First-principles data

crystal & space group & method & remark & net moment per formula unit [μB] \\
\hline
Sc$_2$ZrC$_2$ & R-3m, No. 166 & r²SCAN+rVV10 & - & 0.00 \\
MnFe$_4$ & Fmmm, No. 69 & r2SCAN & - & 0.00 \\
CrFeZn2 & P4/mmm & PW91 & not the ground state & 5.06 \\
InPuBr$_4$ & C2/c, No. 15 & r²SCAN+rVV10 & - & 5.00 \\
ThHf & Pnma & r2SCAN & - & 0.00 \\
La$_{11}$ScAu$_{12}$Bi$_{16}$ & P-4, No. 81 & PBEsol & - & 0.00 \\
double perovskite Ba2MnMoO6 & Fm-3m & r²SCAN+U & - & 0.00 \\
La$_2$PtO$_4$ & Cmce, No. 64 & r²SCAN+rVV10 & - & 0.00 \\
chalcopyrite AgInSe2 & I-42d & HSE06+D3 & - & 0.00 \\
Ir4Hg2Al3 & I4/mmm & r2SCAN & - & 0.00 \\
Rb$_2$Sb$_3$Te$_6$ & C2/m, No. 12 & r²SCAN+rVV10 & - & 0.00 \\
NiAg3Au12 & P4/mmm & r2SCAN & - & 0.00 \\
Ti$_2$Ta$_2$O$_9$ & C2/m, No. 12 & HSE06 & - & 0.00 \\
CrFe$_4$Rh & F-43m, No. 216 & vdW-DF2 & doubtful & 5.14 \\
Ac$_2$AsTe & Pmmn, No. 59 & r²SCAN+rVV10 & - & 0.00 \\
FePd & P63/mmc & PBE & another spin order may be lower & 3.24 \\